Rh6PtSn in C2/m; r2SCAN; distance to the convex hull: 40 meV/atom; atomization energy per atom: 5.33 eV per atom; density of states at the Fermi level: 1.39 per eV per atom; γ_bare: 26.16 mJ/(mol K²); mass per unit volume: 13.24 g/cm³; heat of formation with spin-orbit effects included: -0.129 eV per atom